Simulation summary

HSE06+SOC gives the In$_{0.3125}$Ga$_{0.6875}$As–In$_{0.25}$Al$_{0.75}$As heterointerface (substrate: In$_{0.25}$Ga$_{0.75}$As(001)) a conduction-band offset (In$_{0.25}$Al$_{0.75}$As minus In$_{0.3125}$Ga$_{0.6875}$As) of 0.704 eV, a valence-band offset (In$_{0.3125}$Ga$_{0.6875}$As minus In$_{0.25}$Al$_{0.75}$As) of 0.419 eV, a calculated E$_{g}$(In$_{0.3125}$Ga$_{0.6875}$As) of 0.809 eV and a calculated E$_{g}$(In$_{0.25}$Al$_{0.75}$As) of 1.93 eV.

a dielectric-dependent hybrid+SOC gives the CaSnO$_{3}$–YLuO$_{3}$ heterointerface (substrate: KTaO$_{3}$(001)) (remark: this method failed a lab check: barrier for electrons) a conduction-band offset (YLuO$_{3}$ minus CaSnO$_{3}$) of 2.899 eV.

HSE06+SOC gives the Si–Si$_{0.59375}$Ge$_{0.40625}$ heterointerface (substrate: Si(001)) a conduction-band offset (Si$_{0.59375}$Ge$_{0.40625}$ minus Si) of 0.137 eV, a valence-band offset (Si minus Si$_{0.59375}$Ge$_{0.40625}$) of -0.429 eV, a calculated E$_{g}$(Si) of 1.12 eV and a calculated E$_{g}$(Si$_{0.59375}$Ge$_{0.40625}$) of 0.831 eV.

HSE06+SOC predicts that Si0.90625Sn0.09375/Si0.53125Ge0.46875 on Si0.5Ge0.5(001) has a conduction-band offset (Si$_{0.53125}$Ge$_{0.46875}$ minus Si$_{0.90625}$Sn$_{0.09375}$) of 0.217 eV, a valence-band offset (Si$_{0.90625}$Sn$_{0.09375}$ minus Si$_{0.53125}$Ge$_{0.46875}$) of -0.101 eV, a calculated E$_{g}$(Si$_{0.90625}$Sn$_{0.09375}$) of 0.839 eV and a calculated E$_{g}$(Si$_{0.53125}$Ge$_{0.46875}$) of 0.955 eV.